Computed values

r2SCAN meta-GGA gives AuMnS₂Tl in Cmme, No. 67 a minimum gold–sulfur bond distance d_min of 2.33 angstrom, a minimum manganese–sulfur bond distance d_min of 2.41 angstrom and a minimum thallium–sulfur bond distance d_min of 3.31 angstrom.
r2SCAN meta-GGA gives Li2TlInF6 in R-3 a minimum lithium–fluorine bond distance d_min of 1.81 angstrom, a minimum indium–fluorine bond distance d_min of 2.08 angstrom and a minimum thallium–fluorine bond distance d_min of 2.78 angstrom.
r2SCAN meta-GGA predicts that NiS₈Zr₄ in C2/m, No. 12 has a minimum nickel–sulfur bond distance d_min of 2.45 angstrom and a minimum zirconium–sulfur bond distance d_min of 2.52 angstrom.
r2SCAN meta-GGA gives orthorhombic CuO₆Ta₂ a minimum tantalum–oxygen bond distance d_min of 1.91 angstrom and a minimum copper–oxygen bond distance d_min of 1.95 angstrom.